cesium potassium palladium fluoride CsK<sub>2</sub>PdF<sub>6</sub> in P2<sub>1</sub>/c
functional: r2SCAN meta-GGA
magnetic moment: 0.10 μB per atom

Y6RhSe5 in C2/m
functional: r2SCAN meta-GGA
remark: the magnetic order is undecided
magnetic moment: 0.05 μB per atom

thiospinel FeRh<sub>2</sub>S<sub>4</sub>
functional: r²SCAN+rVV10
remark: the magnetic order is undecided
magnetic moment: 0.00 μB per atom

Ti2IrAu2 in Cmmm
functional: r2SCAN meta-GGA
magnetic moment: 0.00 μB per atom